Formula	Space group	System	Theory	Remark	Result	experiment
orthorhombic CaPd2P	Cmcm	-	r²SCAN	-	free-carrier plasma energy without interband screening 3.92 eV; lowest unscreened intraband plasma energy over electric-field directions 3.40 eV; lowest plasmon energy 15.88 eV; localized surface plasmon resonance quality factor −ε1/ε2 at 633 nm 0.12; absorptance averaged over the solar spectrum in the opaque limit 49 %; daylight transmittance of a 10 nm film 39 %	-
cubic LiPtAl2	Fm-3m	-	r²SCAN	-	abs. cross section per particle volume (small sphere in water, 400–700 nm) 29 μm²/μm³; abs. cross section per particle volume (small sphere in water, 700–1350 nm) 2.3 μm²/μm³	-
orthorhombic Hf5Co (112) surface	Cmcm	spin-restricted	r²SCAN	-	surface energy per unit area 1.96 J/m^2	-
PdF2-type CoF2	-	-	r²SCAN+U	-	bulk modulus K 128 GPa	CoF2 (P42/mnm): bulk modulus = 102 GPa
Sr2(OH)2ICl	P3m1	-	r²SCAN shifted to the HSE06 gap+SOC	-	refractive index at 589 nm (E ⊥ c) 1.78; c-axis refractive index at 589 nm 1.80	-
monoclinic Ca2Pt2In3Ge	Cm	-	r²SCAN	-	reflectivity at 450 nm 51 %; reflectivity at 550 nm 50 %; reflectivity at 633 nm 53 %; reflectivity at 650 nm 54 %	-
trigonal CsKZn2Sb2	P-3m1	-	r²SCAN+rVV10	-	E_f -0.50 eV per atom	-
trigonal SrLaPt2As2 (11-20) surface	P-3m1	6.4 Å slab	GGA-PBEsol	-	density of states N(E) averaged over approximately EF ± 0.2 eV 0.883 states/eV per atom	-
HgCd2Te2Se	Cm	-	NEVPT2	-	E(⁴T_1(F)) of Co²⁺ 0.612 eV; ⁴T1(P) crystal-field transition energy of divalent cobalt 2.21 eV	-
monoclinic KTlMn2Cl6	C2/c	-	r²SCAN+U+rVV10	-	Vzz at the K nucleus 1.12 ×10²¹ V/m²; EFG asymmetry parameter η at the K site 0.95; K quadrupolar coupling magnitude 1.64 MHz; highest-frequency K NQR line 0.933 MHz; Vzz at the Tl nucleus 5.90 ×10²¹ V/m²; EFG asymmetry parameter η at the Tl site 0.01	-
rocksalt MnO (110) surface	Fm-3m	outermost layer MnO, subsurface MnO	r²SCAN+U	-	sphere-integrated magnetic moment of the topmost manganese atoms 4.08 μB	-
cubic Nb3V	Fm-3m	-	r²SCAN	metallic, and in good metals electrons carry most of the heat	Wiedemann–Franz electronic thermal conductivity at 300 K 25 W/mK; B/G ratio 3.91; longitudinal sound velocity 5.15 km s⁻¹; transverse elastic wave velocity vt 2.25 km s⁻¹; average sound velocity 2.54 km s⁻¹; characteristic Debye temperature Θ 293 K; κ_min 0.80 W/mK	Nb0.75V0.25 (alloy, Im-3m): Debye temperature = 278 K (calorimetric)
rhombohedral SnSe2	R-3m	free carriers (electrons)	HSE06+SOC	-	Seebeck coefficient at 600 K and a carrier concentration of 1e+18 cm⁻³ -548 μV K⁻¹; Seebeck coefficient at 600 K and a carrier concentration of 1e+19 cm⁻³ -351 μV K⁻¹; Seebeck coefficient at 600 K and a carrier concentration of 1e+20 cm⁻³ -167 μV K⁻¹; Seebeck coefficient at 600 K and a carrier concentration of 1e+21 cm⁻³ -48 μV K⁻¹	-
2H-WTe2	-	H_i center	r²SCAN+rVV10 with HSE06 band edges	-	transition level ε(+/0) measured from the VBM 0.90 eV; transition level ε(+/0) measured down from the CBM 0.34 eV	-
orthorhombic MgZnO2	Pna21	-	r²SCAN	-	thermal expansion contribution to the band gap temperature coefficient at 300 K -0.09 meV/K; lattice expansion contribution to the zero-point renormalization of the band gap -36 meV; implicit (lattice dilation) shift of Eg at 300 K from its static-lattice value -48 meV	-
tetragonal CaIn2Te4	I422	T/K = 300	r²SCAN+rVV10	-	cubic force at classical thermal amplitudes (% of harmonic) 21; 100 × τ_4ph⁻¹/τ_total⁻¹ for heat-carrying modes 18; coherences' conductivity κC as a percentage of total lattice thermal conductivity 17	-